Formula  Space group  Functional  Result
WSeTe  #164  SevenNet-0+D3(BJ) (machine-learned potential)  unit cell volume (Z = 2) 134.7 Å³
Al₄SnSiSe₂  #82  WC  unit cell volume (16 atoms) 406.9 Å³
BaSeI  Immm  PBEsol+D3(BJ)  unit cell volume (12 atoms) 446.3 Å³
CsAlF4  I41/a  r2SCAN meta-GGA  unit cell volume (Z = 4) 475.7 Å³
Cd₃As₂ (cadmium arsenide)  #142  PBE+D3  unit cell volume 4091 Å³; number of atoms in the cell 160
ScAu₄Zn₃  #123  r2SCAN meta-GGA  unit cell volume 132.6 Å³; number of formula units Z 1
Ag₅CuSn₆  #164  DFT-LDA  unit cell volume 252.6 Å³; number of formula units Z 1
InGa₄AsN₃Sb  #8  DFT (PBEsol)  unit cell volume (Z = 2) 334.8 Å³
LiIrIn₂  #225  MS2  unit cell volume (Z = 4) 266.5 Å³
HfAu₂Mg  #123  r2SCAN-L  unit cell volume (4 atoms) 74.40 Å³
Cs2CdMgI2Br4  I4/mmm  r2SCAN meta-GGA  unit cell volume (20 atoms) 714.8 Å³
Bi₂As₄SeTe₈  #8  r2SCAN+D3(BJ)  unit cell volume 893.1 Å³; number of atoms in the cell 30
AgNi₃Sn₃  #8  r2SCAN meta-GGA  unit cell volume 241.9 Å³; number of formula units Z 2
Sc₄SiSe₂S  #65  PET-MAD-S 1.6 (machine-learned potential)  unit cell volume 318.0 Å³; number of atoms in the cell 16
MgCd₃O₄  #31  r2SCAN meta-GGA  unit cell volume 240.5 Å³; number of atoms in the cell 16
MgMn₅O₈  #119  HSE06 hybrid DFT  unit cell volume (Z = 2) 309.4 Å³